DFT results

[r²SCAN+rVV10, averaged at 300 K] GePSe in C2, No. 5: mean hole effective mass mh* = 1.14 m_0
[r²SCAN+rVV10, averaged at 300 K] GeBr·H2O in Cm, No. 8: mean hole effective mass mh* = 0.73 m_0
[r²SCAN, averaged at 300 K] In3PTe2 in R3m: mean hole effective mass mh* = 0.41 m_0
[r²SCAN+rVV10, averaged at 300 K] Li2ZnS2 in P-4m2: mean hole effective mass mh* = 0.85 m_0
[r²SCAN, averaged at 300 K] CuInGeSe4 in I-4, No. 82: mean hole effective mass mh* = 0.88 m_0
[a calculation of effective masses (r²SCAN on HSE06's structure, without spin-orbit coupling)] Zn2Al3Sb3Se2 in Imm2, No. 44: mean hole effective mass mh* = 0.30 m_0, conduction-band density of states effective mass = 0.13 m_0, smallest principal value of the conduction-band effective mass tensor = 0.13 m_0, effective electron mass mn* in the direction of largest mass = 0.15 m_0, CB to CB+1 separation ΔE at the CBM k-point = 0.84 eV, hole DOS mass = 0.74 m_0
[r²SCAN+rVV10, averaged at 300 K] CaBi2Br2 in P-3m1, No. 164: mean hole effective mass mh* = 0.37 m_0
[r²SCAN, averaged at 300 K] LiOH in P4/nmm, No. 129: mean hole effective mass mh* = 3.51 m_0